First-principles data

[DFT-r2SCAN] Cu2NiAsS4 (I-42m): modulus of elasticity in shear = 28.6 GPa, modulus of elasticity = 76.4 GPa, ν = 0.34, theoretical density = 4.49 g cm⁻³, incompressibility K = 77.7 GPa, universal anisotropy index A^U = 0.27
[r2SCAN+rVV10] indium(101) on wurtzite-structured beryllium oxide (10−10) (remark: this method failed a lab check: a work of adhesion's change between two substrates): work of separation (WoS) = 0.380 J/m^2, work of adhesion (limited to the metal's work of cohesion) = 0.379 J/m^2
[MVS] KSrSb (P4/nmm): average electron effective mass = 0.67 mₑ
[r2SCAN+rVV10] PuHBr2 (R3m): calculated bandgap = 0.65 eV
[DFT-r2SCAN] Ba4Sr2La2Co4O15 (Cc): Curie-Weiss temperature θCW = -247 K
[DFT-r2SCAN] ScNi5In7 (Imm2): Sc-3d N(EF) per eV per Sc atom = 1.11, Ni-3d N(EF) per eV per Ni atom = 0.79, In-5s N(EF) per eV per In atom = 0.050, In-5p N(EF) per eV per In atom = 0.27
[DFT-r2SCAN] Rh2Pd3Pt3 (Immm): maximum ρλ over the transport axes = 8.83 ×10⁻¹⁶ Ω m², charge-current spin polarization Pj = -1 %
[r2SCAN+rVV10] GaBNSb (P3m1): formation energy = 0.12 eV/atom
[DFT-r2SCAN] La2PtZn4Ga3 (P-4m2): EFG Vzz (La) = 3.25 ×10²¹ V/m², η of the EFG at La = 0.02, La NQCC (absolute value) = 16.2 MHz, highest zero-field quadrupole resonance frequency of the La nuclei = 3.47 MHz
[PBEsol+D3(BJ)] Mg2Cd3S5 (R-3m), (11-20) face, film 7.5 angstroms in thickness: surface ionisation energy = 5.14 eV
[r2SCAN+rVV10] La2AlSb4 (P-4m2): first-step mass gain due to Mg uptake = 2.0 %
[DFT-r2SCAN] Mg2In8Ga (P4/mmm): average net Bader charge per Mg atom = 1.43 e, average net Bader charge per In atom = -0.33 e, average net Bader charge per Ga atom = -0.21 e